We ran r2SCAN on SrCaGaGe (space group Amm2, #38) and found that its Sr-site V_zz is 0.65 ×10²¹ V/m², its η_Q(Sr) is 0.27, its size of the Sr NMR quadrupolar coupling C_Q is 4.79 MHz, its Sr NQR frequency ν_NQR (highest line) is 0.793 MHz, its Ca-site V_zz is -1.22 ×10²¹ V/m² and its η_Q(Ca) is 0.14. When AgCoScF₆ (space group P3̄1c, #163) is calculated with r2SCAN+U, the Ag-site V_zz is -0.185 ×10²¹ V/m², the η_Q(Ag) is 0.00, the Co-site V_zz is 9.51 ×10²¹ V/m², the η_Q(Co) is 0.00, the size of the Co NMR quadrupolar coupling C_Q is 96.6 MHz and the Co NQR frequency ν_NQR (highest line) is 20.7 MHz. When indium monofluoride (space group P4/nmm, #129) is calculated with r2SCAN+rVV10, the In-site V_zz is -5.89 ×10²¹ V/m², the η_Q(In) is 0.00, the size of the In NMR quadrupolar coupling C_Q is 110 MHz, the In NQR frequency ν_NQR (highest line) is 18.3 MHz, the F-site V_zz is 0.75 ×10²¹ V/m² and the η_Q(F) is 0.00. We ran r2SCAN on Sc₅RhPd₂ (space group Pbam, #55) and found that its Rh-site V_zz is -15.3 ×10²¹ V/m², its η_Q(Rh) is 0.60, its Pd-site V_zz is 8.20 ×10²¹ V/m², its η_Q(Pd) is 0.50, its size of the Pd NMR quadrupolar coupling C_Q is 131 MHz and its Pd NQR frequency ν_NQR (highest line) is 37.6 MHz. We ran r2SCAN on Ni2ZrGe (space group Cmcm) and found that its Ni-site V_zz is -2.14 ×10²¹ V/m², its η_Q(Ni) is 0.37, its size of the Ni NMR quadrupolar coupling C_Q is 8.40 MHz, its Ni NQR frequency ν_NQR (highest line) is 4.29 MHz, its Zr-site V_zz is -3.38 ×10²¹ V/m² and its η_Q(Zr) is 0.87. We ran r2SCAN on strontium selenite (space group P2₁/m, #11) and found that its Sr-site V_zz is -3.84 ×10²¹ V/m², its η_Q(Sr) is 0.33, its size of the Sr NMR quadrupolar coupling C_Q is 28.3 MHz, its Sr NQR frequency ν_NQR (highest line) is 4.68 MHz, its Se-site V_zz is -35.0 ×10²¹ V/m² and its η_Q(Se) is 0.03. We ran r2SCAN on Na₄GaCl₅ (space group C2/m, #12) and found that its Ga-site V_zz is 0.60 ×10²¹ V/m², its η_Q(Ga) is 0.61, its size of the Ga NMR quadrupolar coupling C_Q is 2.47 MHz and its Ga NQR frequency ν_NQR (highest line) is 1.31 MHz. We ran r2SCAN on La₅Sc₄In₄ (space group I4/m, #87) and found that its Sc-site V_zz is 1.65 ×10²¹ V/m², its η_Q(Sc) is 0.44, its size of the Sc NMR quadrupolar coupling C_Q is 8.76 MHz, its Sc NQR frequency ν_NQR (highest line) is 1.84 MHz, its In-site V_zz is 5.51 ×10²¹ V/m² and its η_Q(In) is 0.03. When BaNiSn3 (space group Pmn21) is calculated with r2SCAN, the Ba-site V_zz is -6.05 ×10²¹ V/m², the η_Q(Ba) is 0.71, the size of the Ba NMR quadrupolar coupling C_Q is 34.5 MHz, the Ba NQR frequency ν_NQR (highest line) is 18.7 MHz, the Ni-site V_zz is -2.88 ×10²¹ V/m² and the η_Q(Ni) is 0.45. We ran r2SCAN on SrNiSn3 (space group Pmn21) and found that its Sr-site V_zz is -4.64 ×10²¹ V/m², its η_Q(Sr) is 0.54, its size of the Sr NMR quadrupolar coupling C_Q is 34.2 MHz, its Sr NQR frequency ν_NQR (highest line) is 5.57 MHz, its Ni-site V_zz is -3.68 ×10²¹ V/m² and its η_Q(Ni) is 0.37. When Nb₁₂RuSn₃ (space group Pmmm, #47) is calculated with r2SCAN, the Ru-site V_zz is -1.13 ×10²¹ V/m², the η_Q(Ru) is 0.09, the size of the Ru NMR quadrupolar coupling C_Q is 12.6 MHz and the Ru NQR frequency ν_NQR (highest line) is 3.77 MHz. We ran r2SCAN on CaPd₂In₇ (space group I4/mmm, #139) and found that its Ca-site V_zz is 0.43 ×10²¹ V/m², its η_Q(Ca) is 0.00, its size of the Ca NMR quadrupolar coupling C_Q is 0.426 MHz, its Ca NQR frequency ν_NQR (highest line) is 0.091 MHz, its Pd-site V_zz is -1.47 ×10²¹ V/m² and its η_Q(Pd) is 0.00. We ran r2SCAN on Sc₄MgPtCu₂ (space group R3̄m, #166) and found that its Mg-site V_zz is -0.88 ×10²¹ V/m², its η_Q(Mg) is 0.00, its size of the Mg NMR quadrupolar coupling C_Q is 4.22 MHz, its Mg NQR frequency ν_NQR (highest line) is 1.27 MHz, its Cu-site V_zz is 1.13 ×10²¹ V/m² and its η_Q(Cu) is 0.00. We ran r2SCAN+rVV10 on RbCe2Se6 (space group Immm) and found that its Rb-site V_zz is -1.09 ×10²¹ V/m², its η_Q(Rb) is 0.20, its size of the Rb NMR quadrupolar coupling C_Q is 3.50 MHz and its Rb NQR frequency ν_NQR (highest line) is 1.76 MHz. We ran r2SCAN on CaYbZn4 (space group Imm2) and found that its Ca-site V_zz is -1.06 ×10²¹ V/m², its η_Q(Ca) is 0.92, its size of the Ca NMR quadrupolar coupling C_Q is 1.05 MHz and its Ca NQR frequency ν_NQR (highest line) is 0.204 MHz. When CsTlCeCl₆ (space group P3̄1c, #163) is calculated with r2SCAN+rVV10, the Ce-site V_zz is 1.71 ×10²¹ V/m², the η_Q(Ce) is 0.00, the Cl-site V_zz is 3.33 ×10²¹ V/m², the η_Q(Cl) is 0.62, the size of the Cl NMR quadrupolar coupling C_Q is 6.58 MHz and the Cl NQR frequency ν_NQR (highest line) is 3.49 MHz.